First-principles data

DFT-PBEsol predicts that barium tritelluride (BaTe$_{3}$) (P$\bar{4}$2$_{1}$m, #113) (remark: doubtful) has a Te-site bond distance averaged over the first neighbor shell of 2.997 Å.